Formula  Case  Method  Transition level above valence band (+1/0) [eV]  Transition level below conduction band (+1/0) [eV]
cubic La₂O₃  substitutional yttrium impurity at the lanthanum site (YLa), 8a site at (0, 0, 0)  r2SCAN with HSE06 band edges  0.55  4.38